Simulation summary

Q: What does r2SCAN+U give for MnFeGaO4 (space group Imma) (at 300 K)?
A: The a-axis phonon thermal conductivity κ_ph is 15 W/m·K, the b-axis lattice thermal conductivity is 16 W/m·K and the lattice thermal conductivity κ_l in the c direction is 16 W/m·K.

Q: What does r2SCAN meta-GGA give for CrPdV₂ (space group Ama2, orthorhombic) (remark: doubtful)?
A: The heat of formation is -0.07 eV per atom.

Measurements on UOS (P4/nmm) find a = 3.843, c = 6.694 Å (PbFCl type) and a density of 9.644 g/cm³ (tetragonal).
Task: estimate the DFT (PBEsol) result for uranium oxysulphide (space group P4/nmm, tetragonal).
Answer: a 3.740 Å, unit-cell parameter c 6.619 Å, ρ 10.26 g/cm3 and average distance from each atom to its closest neighbor 2.486 Å

Q: What does r2SCAN + spin-orbit coupling give for electrons as charge carriers in cubic rubidium sulphide?
A: The thermopower S with 1e+18 carriers/cm³ at 300 K is -362 μV/K, the thermopower S with 1e+19 carriers/cm³ at 300 K is -176 μV/K and the thermopower S with 1e+20 carriers/cm³ at 300 K is -51 μV/K.

Task: estimate the r2SCAN + spin-orbit coupling result for FeIr₂Rh₉ (space group P4/mmm, tetragonal).
Answer: magnetic anisotropy constant K 0.65 MJ/m³ and magnetocrystalline anisotropy energy 0.67 meV per magnetic atom

Q: What does HSE06 hybrid DFT give for O 1s core electrons in zavaritskite (bismuth oxide fluoride)?
A: The E_B referred to the valence-band maximum (VBM) is 526.71 eV.

Q: What does r2SCAN meta-GGA give for Au₈Ga₂In (space group C2/m, monoclinic)?
A: The interband imaginary permittivity ε″ at 0.5 eV is 123, the interband imaginary permittivity ε″ at 0.75 eV is 65, the interband imaginary permittivity ε″ at 1 eV is 43, the interband imaginary permittivity ε″ at 1.25 eV is 30, the interband imaginary permittivity ε″ at 1.5 eV is 26 and the interband imaginary permittivity ε″ at 2 eV is 18.

Q: What does r2SCAN shifted to the HSE06 gap give for CdF₈Rb₆ (space group Fm-3m, cubic)?
A: The RI (long-wavelength limit) is 1.42, the optical dielectric constant is 2.01, the refractive index at 589 nm is 1.42, the Abbe value is 85, the photon energy at which the direct absorption coefficient reaches 1 μm⁻¹ is 7.10 eV and the computed onset–gap separation (E_onset − E_gap) is 0.63 eV.

Task: estimate the rev-vdW-DF2 result for HgPb₃Se₂Te₂ (space group R-3m, rhombohedral) (remark: doubtful: the gap is so narrow that the bands may be inverted).
Answer: average electron effective mass 0.16 m_0

Task: estimate the mBEEF result for C₈MoNbSi₂Ti₄ (space group Pm, monoclinic) (remark: doubtful: it includes the strain energy of another functional's geometry).
Answer: heat of formation -0.07 eV per atom

Q: What does r2SCAN+U give for the point defect V_Ni⁰ in CaNi₂O₄ (space group P2/c, monoclinic) (site 4g at 0.24 0.5 0.99, Ni-rich)?
A: The change in net magnetic moment is 0.0 Bohr magnetons.

Q: What does r2SCAN+rVV10 give for a film of Pd(110) on SiC(110) [F-43m], lattice match 2?
A: The closest atomic contact across the interface is 2.16 Å and the potential step due to the interface dipole is -0.367 eV.

Q: What does r2SCAN meta-GGA give for As₂LaMnRu (space group I-4m2, tetragonal)?
A: The electric field gradient V_zz at La is -1.45 ×10²¹ V/m², the asymmetry parameter of the electric field gradient at La is 0.39, the La quadrupolar coupling magnitude is 7.23 MHz, the frequency of the uppermost La NQR line is 1.53 MHz, the electric field gradient V_zz at Mn is 3.08 ×10²¹ V/m² and the asymmetry parameter of the electric field gradient at Mn is 0.18.

Task: estimate the r2SCAN meta-GGA result for the (10-11) surface of YPtP (space group P-6m2) (ending in Pt over Y).
Answer: work function Φ 3.77 eV

Task: estimate the r2SCAN+rVV10 result for amorphous antimony-selenium (8 at.% Sb and 92 at.% Se) (remark: a learned potential made the glass).
Answer: average BEC of Sb 2.66 e and average BEC of Se -0.23 e

Q: What does r2SCAN+U give for Cr₃Mn₅O₁₆ (space group Cm, monoclinic)?
A: The volume per atom is 10.2 Å³/atom.